Computed values

* potassium lanthanum titanium oxide KLaTi2O6 in No. 38: SevenNet-0 (machine-learned potential) unit cell volume (20 atoms) 246.7 Å³
* SnGe2SeTe2 in No. 44: MACE-MPA-0 (machine-learned potential) unit cell volume 341.6 Å³, number of atoms in the cell 12
* actinium gold nitride AcAuN in No. 14: r²SCAN+rVV10 unit cell volume 261.4 Å³, number of atoms in the cell 12, volume per atom 21.78 Å³
* Sn2SSe in No. 166: DFT (PBE) unit cell volume (hexagonal axes) 316.6 Å³, number of formula units Z 3
* ordered Hf0.75Zr0.25O2 in No. 12: PET-OMAD-S+D3(BJ) (machine-learned potential) unit cell volume (24 atoms) 295.1 Å³
* Y2NiAg3 intermetallic in No. 25: DFT (r2SCAN) unit cell volume (Z = 1) 125.5 Å³, volume per atom 20.91 Å³
* ScB3N4 in No. 6: DFT (r2SCAN) unit cell volume 65.24 Å³, number of atoms in the cell 8
* Cs2CaGeI6 in No. 38: r²SCAN+rVV10 unit cell volume (Z = 2) 880.4 Å³
* In2GaSb2As in Imm2: DFT (PBEsol) unit cell volume 365.3 Å³, number of formula units Z 2, volume per atom 30.44 Å³
* TaVOs in P-3m1: DFT (r2SCAN) unit cell volume 90.00 Å³, number of atoms in the cell 6
* open-framework silicon (Si24): DFT (PBE) unit cell volume 527.5 Å³, number of atoms in the cell 24
* titanium tantalum boride Ti2Ta3B6 in No. 38: DFT (r2SCAN) unit cell volume 228.1 Å³, number of formula units Z 2
* MnGeCl6 in No. 146: DFT (LDA) unit cell volume (hexagonal axes) 517.3 Å³, number of formula units Z 3
* Ag8Al2Sn intermetallic in No. 12: DFT (r2SCAN) unit cell volume 382.6 Å³, number of atoms in the cell 22, volume per atom 17.39 Å³
* FrAg4Br5 in Immm: mBEEF unit cell volume (20 atoms) 652.6 Å³
* yttrium gallium indium nitride YGa3InN5 in No. 44: DFT (PBEsol) unit cell volume (20 atoms) 222.0 Å³, volume per atom 11.10 Å³
* calcium actinium aluminum oxide CaAcAl3O7 in No. 4: DFT (r2SCAN) unit cell volume (Z = 2) 323.5 Å³
* CsScO2 in C2/c: DFT (r2SCAN) unit cell volume 485.9 Å³, number of atoms in the cell 16, volume per atom 30.37 Å³
* CeO in Fm-3m: DFT (PBEsol) unit cell volume 118.7 Å³, number of atoms in the cell 8, volume per atom 14.84 Å³
* ZrIr2Ga intermetallic in No. 139: MS1 unit cell volume (8 atoms) 124.6 Å³, volume per atom 15.58 Å³
* lead tin selenide Pb4SnSe5 in No. 166: DFT (PBEsol) unit cell volume (hexagonal axes, 30 atoms) 839.6 Å³
* calcium cadmium phosphide Ca2CdP2 in No. 156: PET-OMat-S (machine-learned potential) unit cell volume 122.6 Å³, number of formula units Z 1
* VMo3B4 in P-1: DFT (r2SCAN) unit cell volume 160.4 Å³, number of formula units Z 2, volume per atom 10.03 Å³
* Si2CP4 in No. 41: hybrid DFT (HSE06) unit cell volume (28 atoms) 582.2 Å³